| Crystal | Symmetry | Functional | Remark | Result | observed |
|---|---|---|---|---|---|
| FGaI | P-1 | r2SCAN+rVV10 | - | energy above hull 71 meV/atom; cohesive energy 3.28 eV/atom; density 4.31 g/cm³; formation energy with spin-orbit coupling -1.480 eV/atom | - |
| Rb2MnNp3S8 | R3m | r2SCAN+rVV10 | - | energy above hull 78 meV/atom; cohesive energy 4.81 eV/atom; density 4.52 g/cm³; formation energy with spin-orbit coupling -1.630 eV/atom | - |
| Sr4PbCeO8 | P2/m | DFT (r2SCAN) | - | energy above hull 3 meV/atom; cohesive energy 5.42 eV/atom; density 6.11 g/cm³; formation energy with spin-orbit coupling -2.785 eV/atom | - |
| CLi3O7PZn | P21 | DFT (r2SCAN) | - | energy above hull 38 meV/atom; cohesive energy 5.01 eV/atom; density 3.02 g/cm³ | - |
| NH4Co(HCO2)Cl2 | C2/c | r2SCAN+U+rVV10 | - | energy above hull 51 meV/atom; density 2.31 g/cm³ | - |
| Li2Ag4P6O18·2H2O | P-1 | DFT (r2SCAN) | - | energy above hull 15 meV/atom; cohesive energy 4.61 eV/atom; density 3.67 g/cm³ | - |
| AgZrVO5 (silver zirconium vanadium oxide) | C2/c | DFT (r2SCAN) | - | energy above hull 37 meV/atom; cohesive energy 5.95 eV/atom; density 4.75 g/cm³ | - |
| HgO3Te | P-1 | DFT (r2SCAN) | - | energy above hull 12 meV/atom; cohesive energy 3.08 eV/atom; density 7.86 g/cm³; formation energy with spin-orbit coupling -0.810 eV/atom | HgO3Te (phase not stated): density = 7.66 g/cm³, formation enthalpy = -441.62 kJ/mol |
| Ra3MnNb2O9 (radium manganese niobium oxide) | P-3m1 | r2SCAN+U | - | energy above hull 0.0 meV/atom; density 8.05 g/cm³; formation energy with spin-orbit coupling -3.077 eV/atom | - |
| CsAg2YCl6 (cesium silver yttrium chloride) | R3 | r2SCAN+rVV10 | - | energy above hull 58 meV/atom; cohesive energy 3.74 eV/atom; density 3.90 g/cm³ | - |
| SrCuTiSe3 (strontium copper titanium selenide) | Cmcm | DFT (r2SCAN) | - | energy above hull 54 meV/atom; cohesive energy 4.38 eV/atom; density 5.52 g/cm³ | - |
| KNb3O8 | Pmmn | DFT (r2SCAN) | - | energy above hull 4 meV/atom; cohesive energy 6.42 eV/atom; density 3.96 g/cm³ | - |
| Li5Cu3O6 | P1 | DFT (r2SCAN) | - | energy above hull 19 meV/atom; cohesive energy 4.07 eV/atom; density 3.70 g/cm³ | - |
| CsHg2AuCl8 (cesium mercury gold chloride) | P-1 | r2SCAN+rVV10 | - | energy above hull 53 meV/atom; cohesive energy 2.35 eV/atom; density 4.61 g/cm³; formation energy with spin-orbit coupling -0.977 eV/atom | - |
| Sr2AgP (strontium silver phosphide) | R-3m | r2SCAN+rVV10 | - | energy above hull 147 meV/atom; cohesive energy 3.40 eV/atom; density 4.04 g/cm³ | - |
| LaMgFeSnO6 | Pc | r2SCAN+U | - | energy above hull 133 meV/atom; density 6.08 g/cm³; formation energy with spin-orbit coupling -2.508 eV/atom | - |
| RbSc(SO4)2 | P-3m1 | DFT (r2SCAN) | - | energy above hull 10 meV/atom; cohesive energy 4.99 eV/atom; density 2.80 g/cm³ | - |
| CeMgI6 | P-31m | r2SCAN+rVV10 | - | energy above hull 69 meV/atom; cohesive energy 3.08 eV/atom; density 4.67 g/cm³; formation energy with spin-orbit coupling -1.217 eV/atom | - |
| alpha-AgMgSb | - | DFT (r2SCAN) | - | energy above hull 23 meV/atom; cohesive energy 2.64 eV/atom; density 6.27 g/cm³; formation energy with spin-orbit coupling -0.264 eV/atom | - |
| NaBiMnCl6 (sodium bismuth manganese chloride) | P-31c | r2SCAN+U+rVV10 | - | energy above hull 0.0 meV/atom; density 3.55 g/cm³; formation energy with spin-orbit coupling -1.471 eV/atom | - |
| CsPaH2Br8 | P-1 | r2SCAN+rVV10 | - | energy above hull 8 meV/atom; cohesive energy 3.29 eV/atom; density 4.45 g/cm³; formation energy with spin-orbit coupling -1.279 eV/atom | - |
| Ca4SeS3 | P2/c | DFT (r2SCAN) | - | energy above hull 7 meV/atom; cohesive energy 4.89 eV/atom; density 2.92 g/cm³ | - |
| YMg2Cr3S8 (yttrium magnesium chromium sulfide) | R-3m | DFT (r2SCAN) | - | energy above hull 53 meV/atom; cohesive energy 4.41 eV/atom; density 3.23 g/cm³ | - |
| Ca2SmTaO6 | Pc | DFT (r2SCAN) | 4f levels left out | energy above hull 0.0 meV/atom; density 6.36 g/cm³; formation energy with spin-orbit coupling -3.433 eV/atom | - |